{"compound": "LaNiO₃", "space_group": "#62", "method": "DFT-r2SCAN", "unit cell volume [Å³]": 225.6, "number of formula units Z": 4, "volume per atom [Å³]": 11.28}